NaYIn2I6 [#146]; SevenNet-l3i5 (machine-learned potential); conventional cell volume (hexagonal axes, 30 atoms) 1368 Å³; volume per atom 45.59 Å³
Ge2C [#119]; SevenNet-0 (machine-learned potential) (remark: doubtful: it relaxed to a cell whose proportions differ from the given one's by over 8%); unit cell volume 181.4 Å³; number of atoms in the cell 12
BiCuO2 [P63/mmc]; TM; volume of the conventional unit cell (8 atoms) 138.1 Å³
Nb2Rh2BiSb [#115]; HISS; conventional cell volume 120.3 Å³; number of formula units Z 1
Ta4Nb5 [#139]; GGA-PBEsol; cell volume V 316.3 Å³; number of atoms in the cell 18
Ti3Mo3Te2Se5S5 [#8]; r²SCAN; unit cell volume 805.7 Å³; number of atoms in the cell 36
NiZn3 [#123]; r²SCAN; cell volume V 51.34 Å³; number of atoms in the cell 4
ScZr3O [#221]; AM05; cell volume (5 atoms) 91.21 Å³